DFT results

r²SCAN+U+rVV10 shifted to the HSE06 gap predicts that CoAsO4 [C2/m] has a direct-transition absorption onset at α = 1 × 10⁴ cm⁻¹ of 4.57 eV, a theoretical blueshift of the absorption onset from the bandgap of 0.35 eV, a direct-transition absorption onset at α = 10 × 10⁴ cm⁻¹ of 4.62 eV, a direct optical absorption coefficient α at λ = 589 nm of 0.00 per μm and an ideal solar conversion efficiency of a 0.5 micron thick PV cell without phonon-assisted absorption of 0.0 %.
r²SCAN shifted to the HSE06 gap predicts that DyY3V4O16 [C222] (remark: 4f levels left out) has a direct-transition absorption onset at α = 1 × 10⁴ cm⁻¹ of 4.85 eV, a theoretical blueshift of the absorption onset from the bandgap of 0.36 eV, a direct-transition absorption onset at α = 10 × 10⁴ cm⁻¹ of 5.24 eV, a direct optical absorption coefficient α at λ = 589 nm of 0.00 per μm and an ideal solar conversion efficiency of a 0.5 micron thick PV cell without phonon-assisted absorption of 0.0 %.
r²SCAN shifted to the HSE06 gap predicts that CsCaZrF7 [Cmcm] has a direct-transition absorption onset at α = 1 × 10⁴ cm⁻¹ of 8.93 eV, a theoretical blueshift of the absorption onset from the bandgap of 0.52 eV, a direct-transition absorption onset at α = 10 × 10⁴ cm⁻¹ of 9.26 eV, a direct optical absorption coefficient α at λ = 589 nm of 0.00 per μm and an ideal solar conversion efficiency of a 0.5 micron thick PV cell without phonon-assisted absorption of 0.0 %.
r²SCAN+U shifted to the HSE06 gap predicts that rutile iron(II) fluoride has a direct-transition absorption onset at α = 1 × 10⁴ cm⁻¹ of 4.92 eV, a theoretical blueshift of the absorption onset from the bandgap of 1.30 eV, a direct-transition absorption onset at α = 10 × 10⁴ cm⁻¹ of 6.09 eV, a direct optical absorption coefficient α at λ = 589 nm of 0.00 per μm and an ideal solar conversion efficiency of a 0.5 micron thick PV cell without phonon-assisted absorption of 0.0 %.
r²SCAN shifted to the HSE06 gap gives NaAlCr2O8 [C2/m] a direct-transition absorption onset at α = 1 × 10⁴ cm⁻¹ of 3.66 eV, a theoretical blueshift of the absorption onset from the bandgap of 0.09 eV, a direct-transition absorption onset at α = 10 × 10⁴ cm⁻¹ of 3.93 eV, a direct optical absorption coefficient α at λ = 589 nm of 0.00 per μm and an ideal solar conversion efficiency of a 0.5 micron thick PV cell without phonon-assisted absorption of 0.7 %.
r²SCAN shifted to the HSE06 gap gives BaGa2SiO6 [C2/c] a direct-transition absorption onset at α = 1 × 10⁴ cm⁻¹ of 5.06 eV, a theoretical blueshift of the absorption onset from the bandgap of 0.29 eV, a direct-transition absorption onset at α = 10 × 10⁴ cm⁻¹ of 6.04 eV, a direct optical absorption coefficient α at λ = 589 nm of 0.00 per μm and an ideal solar conversion efficiency of a 0.5 micron thick PV cell without phonon-assisted absorption of 0.0 %.
r²SCAN+rVV10 shifted to the HSE06 gap predicts that BaAcGaS4 [P21/m] has a direct-transition absorption onset at α = 1 × 10⁴ cm⁻¹ of 3.76 eV, a theoretical blueshift of the absorption onset from the bandgap of 1.06 eV, a direct-transition absorption onset at α = 10 × 10⁴ cm⁻¹ of 4.43 eV, a direct optical absorption coefficient α at λ = 589 nm of 0.00 per μm and an ideal solar conversion efficiency of a 0.5 micron thick PV cell without phonon-assisted absorption of 0.6 %.
r²SCAN+rVV10 shifted to the HSE06 gap predicts that C16H24AgKN4O12 [I4/m] has a direct-transition absorption onset at α = 1 × 10⁴ cm⁻¹ of 3.41 eV, a theoretical blueshift of the absorption onset from the bandgap of 0.00 eV, a direct-transition absorption onset at α = 10 × 10⁴ cm⁻¹ of 3.92 eV, a direct optical absorption coefficient α at λ = 589 nm of 0.00 per μm and an ideal solar conversion efficiency of a 0.5 micron thick PV cell without phonon-assisted absorption of 1.3 %.
r²SCAN shifted to the HSE06 gap gives InTaF6 [R-3m] a direct-transition absorption onset at α = 1 × 10⁴ cm⁻¹ of 4.95 eV, a theoretical blueshift of the absorption onset from the bandgap of 0.14 eV, a direct-transition absorption onset at α = 10 × 10⁴ cm⁻¹ of 5.17 eV, a direct optical absorption coefficient α at λ = 589 nm of 0.00 per μm and an ideal solar conversion efficiency of a 0.5 micron thick PV cell without phonon-assisted absorption of 0.0 %.
r²SCAN shifted to the HSE06 gap + spin-orbit coupling gives KCaSbI6 [P312] a direct-transition absorption onset at α = 1 × 10⁴ cm⁻¹ of 2.79 eV, a theoretical blueshift of the absorption onset from the bandgap of 0.03 eV, a direct-transition absorption onset at α = 10 × 10⁴ cm⁻¹ of 2.93 eV, a direct optical absorption coefficient α at λ = 589 nm of 0.00 per μm and an ideal solar conversion efficiency of a 0.5 micron thick PV cell without phonon-assisted absorption of 7.1 %.
r²SCAN shifted to the HSE06 gap gives Ca3B2S6 [C2/c] a direct-transition absorption onset at α = 1 × 10⁴ cm⁻¹ of 4.00 eV, a theoretical blueshift of the absorption onset from the bandgap of 0.82 eV, a direct-transition absorption onset at α = 10 × 10⁴ cm⁻¹ of 4.42 eV, a direct optical absorption coefficient α at λ = 589 nm of 0.00 per μm and an ideal solar conversion efficiency of a 0.5 micron thick PV cell without phonon-assisted absorption of 0.4 %.
r²SCAN+rVV10 shifted to the HSE06 gap gives Tl2AgI3 [R-3] a direct-transition absorption onset at α = 1 × 10⁴ cm⁻¹ of 3.46 eV, a theoretical blueshift of the absorption onset from the bandgap of 0.38 eV, a direct-transition absorption onset at α = 10 × 10⁴ cm⁻¹ of 3.60 eV, a direct optical absorption coefficient α at λ = 589 nm of 0.00 per μm and an ideal solar conversion efficiency of a 0.5 micron thick PV cell without phonon-assisted absorption of 1.3 %.
r²SCAN+rVV10 shifted to the HSE06 gap gives C6H8N2O4 [P21/c] a direct-transition absorption onset at α = 1 × 10⁴ cm⁻¹ of 4.92 eV, a theoretical blueshift of the absorption onset from the bandgap of 0.33 eV, a direct-transition absorption onset at α = 10 × 10⁴ cm⁻¹ of 5.35 eV, a direct optical absorption coefficient α at λ = 589 nm of 0.00 per μm and an ideal solar conversion efficiency of a 0.5 micron thick PV cell without phonon-assisted absorption of 0.0 %.
r²SCAN shifted to the HSE06 gap gives LiSmS2 [R-3m] (remark: 4f levels left out) a direct-transition absorption onset at α = 1 × 10⁴ cm⁻¹ of 3.65 eV, a theoretical blueshift of the absorption onset from the bandgap of 0.97 eV, a direct-transition absorption onset at α = 10 × 10⁴ cm⁻¹ of 3.70 eV, a direct optical absorption coefficient α at λ = 589 nm of 0.00 per μm and an ideal solar conversion efficiency of a 0.5 micron thick PV cell without phonon-assisted absorption of 0.5 %.
r²SCAN+rVV10 shifted to the HSE06 gap predicts that C2H9NO6P2 [P-1] has a direct-transition absorption onset at α = 1 × 10⁴ cm⁻¹ of 7.94 eV, a theoretical blueshift of the absorption onset from the bandgap of 0.41 eV, a direct-transition absorption onset at α = 10 × 10⁴ cm⁻¹ of 8.69 eV, a direct optical absorption coefficient α at λ = 589 nm of 0.00 per μm and an ideal solar conversion efficiency of a 0.5 micron thick PV cell without phonon-assisted absorption of 0.0 %.
r²SCAN+rVV10 shifted to the HSE06 gap gives C14H12N6O6Zn [P21/c] a direct-transition absorption onset at α = 1 × 10⁴ cm⁻¹ of 3.25 eV, a theoretical blueshift of the absorption onset from the bandgap of 0.02 eV, a direct-transition absorption onset at α = 10 × 10⁴ cm⁻¹ of 3.37 eV, a direct optical absorption coefficient α at λ = 589 nm of 0.00 per μm and an ideal solar conversion efficiency of a 0.5 micron thick PV cell without phonon-assisted absorption of 2.5 %.